Formula; Space group; Functional; ρ × λ (worst axis) [×10⁻¹⁶ Ω m²]
Ba2Pt6InGe; C2/m, #12; r2SCAN; 49.8